Simulation summary

YLuCo2C2 (Fmmm); r²SCAN; total magnetic moment per atom: 0.36 μ_B/atom
Co2 Mg3 Y2 (Cmmm); r²SCAN; total magnetic moment per atom: 0.00 μ_B/atom
Bi5 O12 V2 (C2); r2SCAN+U; total magnetic moment per atom: 0.00 μ_B/atom
Ni3O(OH)4 (P-3m1); r2SCAN+U+rVV10 (remark: the magnetic order is undecided); total magnetic moment per atom: 0.00 μ_B/atom
Ba1 Mg30 Ni1 O32 (P4/mmm); r2SCAN+U; total magnetic moment per atom: 0.00 μ_B/atom
La6 Ni1 Ru2 (C2/m); r²SCAN; total magnetic moment per atom: 0.08 μ_B/atom
Fe1 Ru1 Zn4 (Pmmm); r2SCAN-L; total magnetic moment per atom: 0.35 μ_B/atom
epsilon-FeSi (P213); PBEsol; total magnetic moment per atom: 0.00 μ_B/atom [observed: FeSi (phase not stated): saturation moment per atom = 0.1 μB (5 K, disordered alloy, per Fe atom, magnetisation measurements)]
Pd2Fe7 (P-31m); PBEsol; total magnetic moment per atom: 2.14 μ_B/atom
Ag2 Cl8 Ni1 Sr1 (P2/m); r2SCAN+U+rVV10; total magnetic moment per atom: 0.00 μ_B/atom
CuZn2AlTe4 (I-42m); r2SCAN+rVV10; total magnetic moment per atom: 0.00 μ_B/atom
P10 Y2 Zr7 (C2/m); r²SCAN; total magnetic moment per atom: 0.00 μ_B/atom
C2 Cr3 N4 W3 (P3m1); WC; total magnetic moment per atom: 0.49 μ_B/atom
Ruddlesden–Popper Sr₃V₂O₇ (I4/mmm); r2SCAN+U (remark: the magnetic order is undecided); total magnetic moment per atom: 0.00 μ_B/atom
Br6 Ti1 V1 (P-31m); r2SCAN+U+rVV10; total magnetic moment per atom: 0.00 μ_B/atom
Ni1 Pt2 Zn1 (I4/mmm); WC; total magnetic moment per atom: 0.25 μ_B/atom